DFT results

spinel Hf3N4 | CHGNet 0.3.0 (machine-learned potential) | cell volume: 749.3 Å³ | number of formula units Z: 8
Be2GeSb4Si [I-4] | r2SCAN meta-GGA | cell volume: 401.1 Å³ | number of formula units Z: 2
C3VZr2 [Immm] | r2SCAN meta-GGA | cell volume (Z = 2): 140.4 Å³ | volume per atom: 11.70 Å³
Al3As4In3P2 [P3m1] | HSE06 hybrid DFT | cell volume: 296.4 Å³ | number of atoms in the cell: 12 | volume per atom: 24.70 Å³